Calculations on V₅Se₄ (I4/m, no. 87) (at 4 gigapascals) with PET-OMat-S (machine-learned potential) yield an average volume per atom of 15.5 Å^3/atom.
Calculations on PbMg₂Cl₆ (P3̄1m, no. 162) ([11̄00], [112̄0] shear strain component = +2.25%) with WC yield a calculated band gap of 4.08 eV.
With r²SCAN, we obtain for aluminium orthophosphate (AlPO₄) (C2, no. 5) a Kurtz–Perry effective second-harmonic generation coefficient dKP of 0.08 pm/V, a maximum second-order NLO coefficient d for co-polarized fundamental and SH waves of 0.12 pm/V and a Miller δ of 0.077 pm/V.
With r²SCAN, we obtain for Zr₂IrGa₈ (P4/mmm, no. 123) a bare Drude plasma energy of 5.35 eV, a minimum unscreened plasma energy over polarizations of 3.94 eV, a lowest plasmon frequency of 15.37 eV, a LSPR quality factor −ε′/ε″ (λ = 633 nm) of 0.06, a solar absorptance at zero transmittance of 37 % and a luminous transmittance T_lum for a 10 nm thin film of 23 %.
With r²SCAN+rVV10, we obtain for GaH2Cl3 (Cmcm) an E_hull of 32 meV atom⁻¹, an E_coh of 2.82 eV per atom and a density of 2.43 g/cc.
Calculations on Na₃Mg₂SbSe₆ (C2/m, no. 12) with r²SCAN yield a magnesium electric field gradient (Vzz) of 0.152 ×10²¹ V/m², a Mg quadrupolar asymmetry parameter ηQ of 0.38, a Mg quadrupolar coupling magnitude of 0.731 MHz, a highest nuclear quadrupole resonance frequency of magnesium of 0.214 MHz, an antimony electric field gradient (Vzz) of -0.77 ×10²¹ V/m² and a Sb quadrupolar asymmetry parameter ηQ of 0.37.
Calculations on Zr₄Cu₃(105) (I4/mmm, no. 139) with r²SCAN yield a work function of 4.04 eV.
Calculations on Nb₂V₃Fe (P6₃/mmc, no. 194) with r²SCAN + SOC yield a magneto-crystalline anisotropy energy density K_MCA of -0.64 MJ/m³, a MAE of -0.35 meV per magnetic atom and a magnetic polarization J (spin only) of 0.11 T.
Calculations on LiMgInCl₆ (P3̄1c, no. 163) with r²SCAN yield an E_hull of 16 meV atom⁻¹, an E_coh of 3.29 eV per atom and a density of 2.91 g/cc.
With r²SCAN, we obtain for ErHf3Ru4 (Im-3m) (remark: 4f moments left out) a net spin moment of 0.00 μ_B/atom.
With r²SCAN+rVV10, we obtain for Ba₂CuAl (R3m, no. 160) a net spin moment of 0.14 μ_B/atom.
Calculations on beryllium telluride (BeTe) (P4₂/mnm, no. 136) with r²SCAN yield a beryllium electric field gradient (Vzz) of -0.07 ×10²¹ V/m², a Be quadrupolar asymmetry parameter ηQ of 0.79, a Be quadrupolar coupling magnitude of 0.090 MHz, a highest nuclear quadrupole resonance frequency of beryllium of 0.049 MHz, a tellurium electric field gradient (Vzz) of -5.33 ×10²¹ V/m² and a Te quadrupolar asymmetry parameter ηQ of 0.70.